First-principles data

DFT-r2SCAN predicts that NiWO4 (P2/c) (+1.5% uniaxial strain along [010]) has a magnetic moment of 0.33 μB/atom.
r2SCAN+U predicts that Ba2F6V (P2_1/c) has a magnetic moment of 0.33 μB/atom.